First-principles data

Pb₂PoS in P3̄m1 by DFT (r2SCAN) -> E_form -0.42 eV atom⁻¹
LaPdSiN in P4/nmm by DFT (r2SCAN) -> resistivity–mean free path product along the worst axis 21.4 ×10⁻¹⁶ Ω m²
GaTeCl in Pnnm, interstitial Te, in the growth that favours it most by r2SCAN+rVV10 with HSE06 band edges (remark: further charges may be stable) -> energy of formation for net charge -2 with the electron chemical potential at the VBM 6.56 eV
La₃Ge₂Si₄ in C2/m by DFT (r2SCAN) -> resistivity–mean free path product along the worst axis 24.1 ×10⁻¹⁶ Ω m²
ScGaAl₂N₄ in P3m1 by DFT (PBEsol) -> average electron effective mass 0.94 m_e
ZnBe₂Te₃ in Cc, for T = 600 K by DFT (r2SCAN) -> κ_ph 7.9 W m⁻¹ K⁻¹, k_L (no isotope scattering) 8.1 W m⁻¹ K⁻¹, lattice thermal conductivity at a crystallite size of 100 nm 4.1 W m⁻¹ K⁻¹, phonon thermal diffusivity D_ph 4.8 mm²/s, isochoric heat capacity Cv 1.63 MJ/(m³ K), C_v-weighted anharmonic phonon linewidth as % of frequency 1.7
PdAl in P2₁3, sheared by +2.25% between the [110] and [001] axes by MEAM (force field) -> elastic strain energy 0.838 meV per atom, shear stress 0.880 GPa
RbTl₂NpF₈ in I4̄m2 by DFT (r2SCAN) -> energy above the hull (EAH) 40 meV per atom, E_coh 4.36 eV atom⁻¹, mass density 6.45 g/cm^3, spin-orbit-corrected formation energy per atom -2.978 eV atom⁻¹